crystal & space group & functional & remark & result \\
\hline
zincblende mercuric selenide & F$\bar{4}$3m, no. 216 & SCAN & - & unit cell volume (8 atoms) 232.2 Å³ \\
AcGe$_{3}$ & R$\bar{3}$m, no. 166 & DFT (r2SCAN) & - & volume of the unit cell (hexagonal axes, 36 atoms) 853.9 Å³ \\
AlCuFe & P4/nmm, no. 129 & DFT (r2SCAN) & - & cell volume V 73.92 Å³; number of formula units Z 2 \\
IrNpCu$_{2}$O$_{8}$ & Cmmm, no. 65 & DFT (r2SCAN) & - & unit cell volume 264.7 Å³; number of atoms in the cell 24 \\
BaCaW$_2$O$_8$ & I$\bar{4}$ & DFT (PBE) & - & conventional cell volume 376.6 Å³; number of formula units Z 2; volume per atom 15.69 Å³ \\
K$_{8}$OSe$_{3}$ & I4/mmm, no. 139 & SCAN & - & cell volume 784.1 Å³; number of atoms in the cell 24 \\
Al$_{2}$GaInN$_{4}$ & Pmm2, no. 25 & DFT (PBEsol) & - & volume of the conventional unit cell 94.43 Å³; number of formula units Z 1; volume per atom 11.80 Å³ \\
Ga$_{2}$CaCl$_{8}$ & C2/c, no. 15 & r2SCAN+rVV10 & - & cell volume V (Z = 4) 1191 Å³ \\
GaIn$_{5}$Pt$_{3}$Cs & P$\bar{3}$m1, no. 164 & r2SCAN+rVV10 & - & volume of the unit cell 528.8 Å³; number of atoms in the cell 20 \\
AgCa & Cmcm, no. 63 & DFT (r2SCAN) & - & cell volume V (Z = 4) 214.4 Å³ \\
L12 Pd$_{3}$Ti & - & optPBE-vdW & - & volume of the conventional unit cell (4 atoms) 60.91 Å³; volume per atom 15.23 Å³ \\
MnNbOF5·4H2O & P21 & r2SCAN+U+rVV10 & - & conventional cell volume (Z = 2) 396.8 Å³; volume per atom 9.920 Å³ \\
Ta6PtAl & Pm-3 & PET-OMat-S (machine-learned potential) & - & unit-cell volume 139.9 Å³; number of atoms in the cell 8; volume per atom 17.49 Å³ \\
Si2GeO6 & C2 & DFT-LDA & - & unit-cell volume (18 atoms) 223.5 Å³ \\
Sn$_{2}$HfPb$_{3}$O$_{9}$ & Cmmm, no. 65 & DFT (PBE) & - & volume of the conventional unit cell 427.9 Å³; number of formula units Z 2; volume per atom 14.26 Å³ \\
SnHfO$_{4}$ & R$\bar{3}$m, no. 166 & LAK & - & cell volume (hexagonal axes, Z = 3) 197.8 Å³; volume per atom 10.99 Å³ \\
Zn16Se15Br & Cm & r2SCANh & - & volume of the unit cell (Z = 2) 1494 Å³ \\
cubic calcium titanium oxide & - & optB88-vdW & - & cell volume V 57.80 Å³; number of atoms in the cell 5 \\
MgTaPt6 & P4/mmm & DFT (r2SCAN) & - & unit cell volume 123.0 Å³; number of atoms in the cell 8 \\
BeGeAsP & Cc, no. 9 & hybrid DFT (HSE06) & - & volume of the unit cell (16 atoms) 296.2 Å³ \\
AlScN$_{2}$ & P$\bar{4}$m2, no. 115 & DFT (PBEsol) & - & cell volume V (4 atoms) 49.08 Å³; volume per atom 12.27 Å³ \\
Heusler GaFe$_{2}$Mn & - & MS-B86bl & not the ground state; doubtful & cell volume (Z = 4) 187.4 Å³; volume per atom 11.71 Å³ \\
Zn$_{2}$ScSbO$_{6}$ & R3, no. 146 & optB88-vdW & - & conventional cell volume (hexagonal axes, Z = 3) 346.3 Å³ \\
Cu$_{2}$TaHf & P$\bar{6}$m2, no. 187 & DFT (r2SCAN) & - & volume of the unit cell 64.07 Å³; number of atoms in the cell 4; volume per atom 16.02 Å³ \\